First-principles data

cubic CaTiO3 [Pm-3m], electrons / r²SCAN + SOC / thermopower at 900 K for a doping level of 1e+18 cm⁻³: -750 μV K⁻¹ / thermopower at 900 K for a doping level of 1e+19 cm⁻³: -552 μV K⁻¹ / thermopower at 900 K for a doping level of 1e+20 cm⁻³: -355 μV K⁻¹ / thermopower at 900 K for a doping level of 1e+21 cm⁻³: -169 μV K⁻¹